At the MACE-MPA-0+D3(BJ) (machine-learned potential) level, antimony sulfobromide (C2/m) (at a pressure of 4 GPa) shows a frequency of the lowest Γ-point optical mode (negative values denote imaginary frequencies) of 63.72 cm-1.